## amorphous 29Al2O3-42.6SrO-28.4HfO2 (mol%)
r2SCAN+rVV10 results
remark: a learned potential made the glass
mean Born charge (Al): 2.63 e
mean Born charge (Hf): 4.28 e
mean Born charge (O): -2.03 e
mean Born charge (Sr): 2.47 e

## C4FeY2 in Ibam, orthorhombic
DFT (r2SCAN) results
mean on site force constant (Y): 171 N/m
mean on site force constant (Fe): 326 N/m
mean on site force constant (C): 335 N/m

## Co3Si in Fm-3m, cubic
DFT (r2SCAN) results
largest atomic moment: 1.81 μB
magnetisation: 1.18 T
size of the spin polarisation at Fermi level: 53 %
lead of parallel spins over the best other order: 133 meV per magnetic atom

## B4OsTm in Pbam, orthorhombic
DFT (r2SCAN) results
plasma frequency: 2.99 eV
rms Fermi velocity: 5.00 ×10⁵ m/s
resistivity times mean free path: 29.5 ×10⁻¹⁶ Ω m²
lowest plasma frequency: 2.71 eV
highest plasma frequency: 3.12 eV
resistivity times mean free path along best axis: 25.9 ×10⁻¹⁶ Ω m²